We ran r²SCAN+U+rVV10 on CsLiMnCl6 in P312 and found that its formation energy relative to the convex hull is 72 meV/atom and its ρ_calc is 2.59 g/cm³.
We ran r²SCAN+rVV10 on GeTe in No. 59 and found that its formation energy relative to the convex hull is 46 meV/atom, its cohesive energy is 3.30 eV per atom, its ρ_calc is 6.22 g/cm³ and its ΔE_f with SOC is -0.015 eV per atom. As measured, GeTe (R3m) has a cohesive energy of 589 kJ/mol (heats of formation), a density of 6.14 g/cm³ and a formation enthalpy of -33.5 kJ/mol.
We ran r²SCAN on half-Heusler TiPdSn in No. 216 and found that its formation energy relative to the convex hull is 0.0 meV/atom, its cohesive energy is 4.65 eV per atom, its ρ_calc is 7.72 g/cm³ and its ΔE_f with SOC is -0.634 eV per atom.
When Tl2SrUF8 in Pmmm is calculated with r²SCAN+U, the formation energy relative to the convex hull is 32 meV/atom and the ρ_calc is 6.78 g/cm³.
We ran r²SCAN+U on Na3Y2MnO6 in C2/m and found that its formation energy relative to the convex hull is 71 meV/atom and its ρ_calc is 4.32 g/cm³.
When C₄H₂BrIN₂ in No. 62 is calculated with r²SCAN+rVV10, the formation energy relative to the convex hull is 366 meV/atom, the cohesive energy is 4.63 eV per atom, the ρ_calc is 3.02 g/cm³ and the ΔE_f with SOC is 0.173 eV per atom.
When C9H15F6N3O3PRe in P21 is calculated with r²SCAN+rVV10, the formation energy relative to the convex hull is 167 meV/atom, the cohesive energy is 4.63 eV per atom, the ρ_calc is 2.50 g/cm³ and the ΔE_f with SOC is -0.831 eV per atom.
We ran r²SCAN on Ag2In2SnS6 in C2/m and found that its formation energy relative to the convex hull is 36 meV/atom, its cohesive energy is 3.40 eV per atom, its ρ_calc is 5.21 g/cm³ and its ΔE_f with SOC is -0.528 eV per atom.
We ran r²SCAN+rVV10 on K₂PuI₄Cl₂ in No. 12 and found that its formation energy relative to the convex hull is 59 meV/atom, its cohesive energy is 3.22 eV per atom, its ρ_calc is 4.39 g/cm³ and its ΔE_f with SOC is -1.671 eV per atom.
When perovskite KNiF₃ is calculated with r²SCAN+U, the formation energy relative to the convex hull is 0.0 meV/atom and the ρ_calc is 3.97 g/cm³. When it is measured, the density is 3.986 g/cm³ (cubic perovskite, 298 K, X-ray density).
We ran r²SCAN+rVV10 on C₂₄H₂₆Co in No. 2 and found that its formation energy relative to the convex hull is 123 meV/atom, its cohesive energy is 4.96 eV per atom and its ρ_calc is 1.35 g/cm³.
When ZnSeO₃ in No. 14 is calculated with r²SCAN, the formation energy relative to the convex hull is 17 meV/atom, the cohesive energy is 3.68 eV per atom and the ρ_calc is 4.48 g/cm³. When ZnSeO3 (α) is measured, the density is 3.94 g/cm³.
When AgAl(SO₄)₂ in No. 12 is calculated with r²SCAN, the formation energy relative to the convex hull is 5 meV/atom, the cohesive energy is 4.63 eV per atom and the ρ_calc is 3.75 g/cm³.
We ran r²SCAN+rVV10 on Na3YBi2Te6 in C2/m and found that its formation energy relative to the convex hull is 5 meV/atom, its cohesive energy is 3.27 eV per atom, its ρ_calc is 5.81 g/cm³ and its ΔE_f with SOC is -0.902 eV per atom.
We ran r²SCAN+U on SrNiCr₂O₈ in No. 148 and found that its formation energy relative to the convex hull is 57 meV/atom and its ρ_calc is 4.26 g/cm³.
When Ra₂CeTaO₆ in No. 12 is calculated with r²SCAN+U, the formation energy relative to the convex hull is 0.0 meV/atom and the ρ_calc is 8.72 g/cm³.
We ran r²SCAN on Li₃TcH₇ in No. 1 and found that its formation energy relative to the convex hull is 78 meV/atom, its cohesive energy is 2.74 eV per atom and its ρ_calc is 2.38 g/cm³.
We ran r²SCAN+rVV10 on CsYHgI₆ in No. 5 and found that its formation energy relative to the convex hull is 64 meV/atom, its cohesive energy is 2.80 eV per atom, its ρ_calc is 4.56 g/cm³ and its ΔE_f with SOC is -1.171 eV per atom.
We ran r²SCAN+U+rVV10 on TiBr3 in P-1 and found that its formation energy relative to the convex hull is 0.0 meV/atom and its ρ_calc is 4.17 g/cm³. Experimentally, TiBr3 (phase not stated) has a density of 4.24 g/cm³ (293 K, pycnometry).
When KLiBeS₂ in No. 119 is calculated with r²SCAN, the formation energy relative to the convex hull is 45 meV/atom, the cohesive energy is 3.76 eV per atom and the ρ_calc is 2.17 g/cm³.
We ran r²SCAN+rVV10 on C₄₂H₂₄N₄ in No. 2 and found that its formation energy relative to the convex hull is 234 meV/atom, its cohesive energy is 5.61 eV per atom and its ρ_calc is 1.39 g/cm³.
We ran r²SCAN+rVV10 on C₁₅H₁₁N₃O₄S in No. 4 and found that its formation energy relative to the convex hull is 344 meV/atom, its cohesive energy is 5.11 eV per atom and its ρ_calc is 1.64 g/cm³.
We ran r²SCAN+rVV10 on Cs₃GeCl₇ in No. 127 and found that its formation energy relative to the convex hull is 33 meV/atom, its cohesive energy is 3.24 eV per atom and its ρ_calc is 3.47 g/cm³.
We ran r²SCAN on SmTmS₃ in No. 62 (remark: 4f levels left out) and found that its formation energy relative to the convex hull is 9 meV/atom and its ρ_calc is 6.34 g/cm³.
When Rb₂TlCd₂F₇ in No. 139 is calculated with r²SCAN, the formation energy relative to the convex hull is 22 meV/atom, the cohesive energy is 3.54 eV per atom, the ρ_calc is 5.52 g/cm³ and the ΔE_f with SOC is -2.533 eV per atom.
When CsYZnSe₃ in No. 63 is calculated with r²SCAN+rVV10, the formation energy relative to the convex hull is 0.0 meV/atom, the cohesive energy is 4.15 eV per atom and the ρ_calc is 4.90 g/cm³. In experiments on it, the density is 4.864 g/cm³ (orthorhombic, single crystal, 153 K, X-ray density).
We ran r²SCAN+rVV10 on KPbSnBr₆ in No. 163 and found that its formation energy relative to the convex hull is 95 meV/atom, its cohesive energy is 2.90 eV per atom, its ρ_calc is 4.28 g/cm³ and its ΔE_f with SOC is -1.041 eV per atom.
We ran r²SCAN on Ag₅AuF₄ in No. 8 and found that its formation energy relative to the convex hull is 36 meV/atom, its cohesive energy is 3.05 eV per atom, its ρ_calc is 8.35 g/cm³ and its ΔE_f with SOC is -0.914 eV per atom.
When C₁₄H₁₀N₂O in No. 2 is calculated with r²SCAN+rVV10, the formation energy relative to the convex hull is 184 meV/atom, the cohesive energy is 5.39 eV per atom and the ρ_calc is 1.44 g/cm³.
We ran r²SCAN+rVV10 on RbYTe₂ in No. 194 and found that its formation energy relative to the convex hull is 0.0 meV/atom, its cohesive energy is 4.20 eV per atom, its ρ_calc is 4.85 g/cm³ and its ΔE_f with SOC is -1.649 eV per atom.
When RbAgFe₂Br₈ in No. 147 is calculated with r²SCAN+U+rVV10, the formation energy relative to the convex hull is 9 meV/atom and the ρ_calc is 4.23 g/cm³.
We ran r²SCAN on MgTaIrZn in No. 216 and found that its formation energy relative to the convex hull is 98 meV/atom, its cohesive energy is 4.94 eV per atom, its ρ_calc is 12.38 g/cm³ and its ΔE_f with SOC is -0.378 eV per atom.